When orthorhombic Zn₂Au₃Sr₂ (Cmcm, No. 63) is calculated with r2SCAN, the worst-axis ρ_0λ is 21.3 ×10⁻¹⁶ Ω m².

We ran r2SCAN on orthorhombic GaNiCo₂ (Cmcm, No. 63) and found that its worst-axis ρ_0λ is 27.2 ×10⁻¹⁶ Ω m².